Computed values

With r2SCAN+rVV10, we obtain for Ga2SrBa2As4 in C2/m (absolute temperature 600 K) an intragranular κ_lat along the a axis (grain size 100 nm) of 0.68 W/mK, a κ_L along b in a single 100 nm grain of 1.2 W/mK and a grain-interior phonon thermal conductivity parallel to c at 100 nm grain size of 0.56 W/mK.
With DFT (r2SCAN), we obtain for Sc2Ta3TiFe6 in I4mm a mass per unit volume of 9.872 g/cm³, a mean nearest-neighbor separation of 2.599 Å, a lattice parameter a of 4.298 Å, a unit-cell parameter c of 18.50 Å, a mean bond length at the Ti site for 8-fold coordination of 2.595 Å and a mean bond length at the Ta site for 8-fold coordination of 2.599 Å.
Calculations on AlRu5Ti4 in P4/mmm with DFT-PBEsol (remark: without LO-TO splitting) yield a highest Γ-point phonon frequency of 390 cm⁻¹.
With HISS+SOC, we obtain for CuLa2Ge in Fm-3m an average volume per atom of 25.7 Å^3/atom.
With DFT (r2SCAN), we obtain for Sn2InPt2PdY3 in Amm2 a 4d orbital population per Y atom (occupied states) of 2.1, an occupied Y 4d band center relative to the Fermi level of -2.67 eV, a 4d orbital population per Pd atom (occupied states) of 9.3, an occupied Pd 4d band center relative to the Fermi level of -3.73 eV, a 5d orbital population per Pt atom (occupied states) of 9.0 and an occupied Pt 5d band center relative to the Fermi level of -3.51 eV.
Calculations on SnCs2As2Te6 in P-3 with r2SCAN+rVV10 yield an As–Te nearest-neighbor distance of 2.61 Å, a Sn–Te nearest-neighbor distance of 2.94 Å and a Cs–As nearest-neighbor distance of 3.73 Å.
With hybrid DFT (HSE06), we obtain for the point defect Al_Ge in GeSeS in P21/c (remark: further charges may be stable) an E(0/-) - E_VBM of 0.52 eV and an E_CBM - E(0/-) of 2.09 eV.
With SevenNet-0 (machine-learned potential), we obtain for Mo3Ti in R-3m (+1.5% isotropic strain within the (11-20) plane) an average volume per atom of 16.1 Å^3/atom.
Calculations on KCu3P3O8F6 in C2/c with hybrid DFT (HSE06) yield a magnitude of the largest Cu magnetic moment within atomic spheres of 0.82 Bohr magnetons.
Calculations on Os2GeSi2 in Pbcn (temperature: 300) with DFT (r2SCAN) yield a κ_L,c(300 K) from DFT (r2SCAN) + phonon BTE of 6.30 W/mK.
With r2SCAN+rVV10, we obtain for a (11-2) slab of InMg2AgS4 in Cm a surface formation energy of 0.65 J/m2.
With r2SCAN shifted to the HSE06 gap, we obtain for NpNaP2O7 in C2 a n(0) of 1.65, an optical permittivity ε_opt of 2.73, a real part of the complex refractive index at 589 nm of 1.67, a long-wavelength refractive-index anisotropy of 0.043, a double refraction for 589 nm light of 0.051 and a V_d of 42.
With DFT (r2SCAN), we obtain for CoSn2 (cobalt distannide) in Fm-3m a K_0 of 104 GPa.
With DFT (r2SCAN), we obtain for Sn2Rh in I4/mcm a maximum phonon frequency of 228 cm⁻¹, a mean phonon frequency of 120 cm⁻¹, an equivalent Debye temperature for the first phonon frequency moment of 231 K, a width of the largest phonon bandgap of 0 cm⁻¹, a zero-point energy (ZPE) of 22.4 meV/atom and a constant-volume specific heat capacity at 298 K of 0.213 J/g·K.
Calculations on Sn3GaI5Cl4 in P-3 with DD-RSH-CAM with spin-orbit coupling yield a calculated DD-RSH-CAM minimum direct gap minus fundamental gap of 0.00 eV.
Calculations on Zr2HfGe2 in P4/mbm with DFT (r2SCAN) yield a L* of 74, a colour parameter a* of -2, a b* (CIELAB color) of 4 and a C* of 5.